Computed values

When monoclinic cesium nickel arsenide (CsNi<sub>2</sub>As<sub>2</sub>) in #12 is calculated with r2SCAN, the bulk modulus K is 42 GPa. When tetragonal SiGe<sub>9</sub> in #119 is calculated with PET-OMAD-S (machine-learned potential), the wavenumber of the lowest-lying optical phonon at the Brillouin zone centre (negative if imaginary) is 59.99 cm^-1. When monoclinic Ta<sub>3</sub>O<sub>6</sub>N in #8 is calculated with r2SCAN, the maximum clamped-ion Pockels coefficient is 0.58 pm/V. When Rb5EuMo4O16 in P2/m is calculated with r2SCAN, the density of states effective mass for electrons is 11 m_0, the effective conduction band density of states (300 K) is 8.7e+20 per cm³, the energy distance to the next-lowest conduction band with the same spin orientation is 3.54 eV, the ΔE from CBM to opposite-spin CBM is 3.61 eV, the m<sub>h</sub>* is 8.0 m_0 and the hole DOS effective mass is 5.6 m_0.